Simulation summary

## NH6PO4 (I-42d), electrons
r2SCAN with spin–orbit coupling results
largest ratio of power factor to scattering time at 300 K: 3.0 ×10¹⁰ W/(m K² s)
largest ratio of power factor to scattering time at 600 K: 8.4 ×10¹⁰ W/(m K² s)
largest ratio of power factor to scattering time at 900 K: 15 ×10¹⁰ W/(m K² s)

## BaPt (P63/mmc), electrons
r2SCAN with spin–orbit coupling results
remark: The undoped crystal's own electrons and holes change the coefficient by 10 μV/K or more up to 10²¹ per cm³ at 300 K, up to 10²¹ at 600 K and up to 10²¹ at 900 K, and the second set's often at heavier doping and lower temperature too. Those values hang on the overlap, and on giving electrons and holes the same relaxation time. HSE06 gives these bands no gap
largest ratio of power factor to scattering time at 300 K: 6.3 ×10¹⁰ W/(m K² s)
largest ratio of power factor to scattering time at 600 K: 20 ×10¹⁰ W/(m K² s)
largest ratio of power factor to scattering time at 900 K: 26 ×10¹⁰ W/(m K² s)